Y2Ag2Te3S (Cm) / rSCAN / unit-cell volume: 442.7 Å³ / number of atoms in the cell: 16
Pb2ScNbO6 (P4/mmm) / DFT-PBEsol / unit-cell volume (Z = 1): 132.9 Å³
Y4CBrCl4 (C2/m) / r2SCAN+rVV10 / unit-cell volume (Z = 2): 476.8 Å³
ZrSi5C6 (P31m) / PET-OMAD-S+D3(BJ) (machine-learned potential) / unit-cell volume (Z = 1): 131.6 Å³